Simulation summary

PET-OMAD-S (machine-learned potential) gives TiVC2 (P4/mmm) a volume of the conventional unit cell of 37.06 Å³ and a number of formula units Z of 1.
r²SCAN gives KBeSb (P63/mmc) a cell volume of 166.8 Å³ and a number of atoms in the cell of 6.
r²SCAN predicts that BaSr4In2 (R-3m) has a conventional cell volume (hexagonal axes, 21 atoms) of 875.5 Å³.
r²SCAN gives MgBeSi2N4 (Pmn21) a volume of the unit cell of 150.2 Å³ and a number of atoms in the cell of 16.
WC predicts that LaAlGe (P4/nmm) has a cell volume (6 atoms) of 135.3 Å³.
HSE gives LaCoGaSi (Cmcm) a unit cell volume of 298.3 Å³ and a number of formula units Z of 4.
r²SCAN predicts that LiZrPt2 (P4/mmm) has a unit cell volume of 64.52 Å³ and a number of atoms in the cell of 4.
HSE gives LaNd2TaO7 (Pnma) a volume of the unit cell of 644.6 Å³ and a number of formula units Z of 4.
r2SCAN+U predicts that Bi2CdMnO6 (C2/c) has a cell volume (Z = 4) of 517.6 Å³ and a volume per atom of 12.94 Å³.
AM05 gives RbCuSi2 (P42/mmc) a unit cell volume of 346.9 Å³ and a number of formula units Z of 2.
r2SCAN0 predicts that Li2SiO3 (Cmc21) has a conventional cell volume (Z = 4) of 229.9 Å³ and a volume per atom of 9.580 Å³.
HSE predicts that Sn5Ge4Si (Imm2) has a unit cell volume of 566.8 Å³, a number of atoms in the cell of 20 and a volume per atom of 28.34 Å³.
r2SCAN+rVV10 predicts that Cs2MgTe2 (Cmc21) has a unit cell volume of 875.0 Å³, a number of formula units Z of 4 and a volume per atom of 43.75 Å³.
r2SCAN+U gives Bi2NiTiO6 (R3) a cell volume (hexagonal axes) of 374.4 Å³ and a number of atoms in the cell of 30.
r2SCAN+D3(BJ)-ATM gives Cu5Ge (Cmmm) a unit cell volume of 142.7 Å³ and a number of formula units Z of 2.
PET-OMat-S (machine-learned potential) predicts that RbMgAsBr5Cl (P1) has a cell volume V of 319.7 Å³ and a number of formula units Z of 1.
PET-OMat-S+D3(BJ) (machine-learned potential) predicts that Ag4Hg2Ge2TeS3Se4 (P1) has a unit-cell volume of 404.8 Å³, a number of atoms in the cell of 16 and a volume per atom of 25.30 Å³.
GGA-PBEsol gives Cd6S2Se3Te (P3m1) a unit cell volume of 334.7 Å³ and a number of formula units Z of 1.
GGA-PBEsol predicts that Hf2Ti3N5 (Immm) has a cell volume V of 203.9 Å³ and a number of formula units Z of 2.
DFT-LDA predicts that Pd29Se4 (P4mm) has a unit-cell volume of 514.1 Å³ and a number of atoms in the cell of 33.
PET-OMat-S+D3(BJ) (machine-learned potential) gives Se2S (C2) a unit cell volume (Z = 2) of 146.5 Å³.
GGA-PBEsol gives ZrNb3CrN5 (Imm2) a volume of the unit cell (20 atoms) of 207.6 Å³.
MACE-MPA-0 (machine-learned potential) gives Ta4FeCo (I422) a unit-cell volume (Z = 2) of 187.4 Å³ and a volume per atom of 15.62 Å³.
GGA-PBE gives LiNi6Ge4 (R-3m) a unit cell volume (hexagonal axes, Z = 3) of 416.1 Å³.
MACE-MPA-0 (machine-learned potential) gives Li7Mn4CoO12 (C2) (remark: not the ground state) a cell volume V of 431.6 Å³, a number of formula units Z of 2 and a volume per atom of 8.992 Å³.
PET-OMat-S (machine-learned potential) gives Co3AsTe4 (I-42m) a unit cell volume (16 atoms) of 398.6 Å³ and a volume per atom of 24.91 Å³.
r²SCAN predicts that Mn4CoAl5 (P4/mmm) has a cell volume V of 129.9 Å³ and a number of formula units Z of 1.
GGA-PBE predicts that LiCoAs (P4/nmm) has a unit cell volume (Z = 2) of 86.43 Å³.
MACE-MPA-0 (machine-learned potential) predicts that InLi7O4 (Pmmm) has a volume of the unit cell of 138.7 Å³, a number of formula units Z of 1 and a volume per atom of 11.56 Å³.
PET-OMat-S (machine-learned potential) predicts that MgSnSTe (P4/mmm) has a unit-cell volume (4 atoms) of 104.4 Å³ and a volume per atom of 26.11 Å³.
HSE predicts that VHfTaO6 (P42nm) has a cell volume (Z = 2) of 208.0 Å³.
r²SCAN gives Pb7SiO16 (Immm) a conventional cell volume (Z = 2) of 637.4 Å³.